Calculated properties

Compound & Symmetry & Functional & Remark & Result \\
\hline
delta-NTa & Fm-3m, cubic & HSE06 & - & unit cell volume (8 atoms) 83.68 Å³ \\
Mg4SnGeSi2N8 & P1 & PBEsol & - & unit cell volume (16 atoms) 187.2 Å³ \\
NbO2 & I41/amd, tetragonal & r2SCANh & - & unit cell volume (Z = 4) 140.4 Å³; volume per atom 11.70 Å³ \\
MnPd2 & Pnma, orthorhombic & r²SCAN & - & unit cell volume (Z = 4) 178.2 Å³ \\
F8MgNbO2V & Cm, monoclinic & HSE06+D3(BJ) & - & unit cell volume 384.0 Å³; number of atoms in the cell 26 \\
CoSi2Ta & Pnma, orthorhombic & r²SCAN & - & unit cell volume (48 atoms) 618.7 Å³ \\
CuHfPdPt & I-4m2, tetragonal & r²SCAN & - & unit cell volume 122.9 Å³; number of atoms in the cell 8; volume per atom 15.36 Å³ \\
Ge2MgSrZn2 & P-3m1, trigonal & PET-OMAD-S (machine-learned potential) & - & unit cell volume 120.6 Å³; number of atoms in the cell 6 \\
Ca2CoCu3Ge4 & P-4m2, tetragonal & r²SCAN & - & unit cell volume 171.0 Å³; number of formula units Z 1 \\
Pb2SeTe & Pmmn, orthorhombic & SevenNet-l3i5 (machine-learned potential) & - & unit cell volume (8 atoms) 263.5 Å³; volume per atom 32.93 Å³ \\
zinc-blende GaN & F-43m & LDA & - & unit cell volume (8 atoms) 89.79 Å³; volume per atom 11.22 Å³ \\
AlAsIn2Sb2 & F222, orthorhombic & PBEsol & - & unit cell volume 575.4 Å³; number of formula units Z 4; volume per atom 23.97 Å³ \\
A15 V3Sn & Pm-3n & revPBE & - & unit cell volume 124.2 Å³; number of atoms in the cell 8 \\
F4LiSc & R-3m, rhombohedral & rSCAN & - & unit cell volume (hexagonal axes, Z = 3) 198.0 Å³; volume per atom 11.00 Å³ \\
Sn6SSe2Te3 & C2/m & PBEsol & - & unit cell volume 675.1 Å³; number of formula units Z 2 \\
2H-MoSSe & P63mc, hexagonal & r2SCAN+rVV10 & - & unit cell volume (6 atoms) 115.6 Å³ \\
MnO4Ti & P42/m, tetragonal & r2SCAN+U & - & unit cell volume (Z = 4) 289.9 Å³ \\
Al2MgTe4 & I-4, tetragonal & HSEsol & - & unit cell volume 444.6 Å³; number of formula units Z 2 \\
AlGa3N4 & Pm, monoclinic & PBE & - & unit cell volume 91.81 Å³; number of atoms in the cell 8; volume per atom 11.48 Å³ \\
CsCuC2 & P42/mmc & PBEsol & - & unit cell volume (8 atoms) 218.9 Å³; volume per atom 27.36 Å³ \\
IrCuHg2 & P4/mmm & PBE & - & unit cell volume 67.83 Å³; number of formula units Z 1 \\
Cd3MgS2Se2 & R3m, rhombohedral & PET-MAD-S 1.6 (machine-learned potential) & - & unit cell volume (hexagonal axes) 502.5 Å³; number of formula units Z 3 \\
LaRhPdSbAs & P4/nmm & r²SCAN & - & unit cell volume (Z = 2) 207.1 Å³ \\
AsTe2Tl & I41md, tetragonal & r2SCAN+rVV10 & - & unit cell volume (32 atoms) 983.7 Å³ \\
Sc2Se & P4/nmm, tetragonal & PBEsol & - & unit cell volume 128.3 Å³; number of atoms in the cell 6 \\
Al2Ti3W3 & R32, rhombohedral & EAM (force field) & - & unit cell volume (hexagonal axes) 417.2 Å³; number of atoms in the cell 24 \\
Pb4SSe3 & Pmm2, orthorhombic & LDA & doubtful & unit cell volume 211.3 Å³; number of atoms in the cell 8 \\
monoclinic CoGe & - & SevenNet-l3i5 (machine-learned potential) & - & unit cell volume 214.8 Å³; number of atoms in the cell 16 \\
Cl4Cs2SeZr & P4mm, tetragonal & r²SCAN & - & unit cell volume 293.2 Å³; number of atoms in the cell 8 \\
Ag2Cs2S4Ti & C222, orthorhombic & r²SCAN & - & unit cell volume (18 atoms) 509.9 Å³; volume per atom 28.33 Å³ \\
AlB2-type YB2 & P6/mmm & LDA & - & unit cell volume 34.58 Å³; number of formula units Z 1 \\
CsCl-type HgLu & - & r²SCAN & - & unit cell volume (2 atoms) 47.36 Å³ \\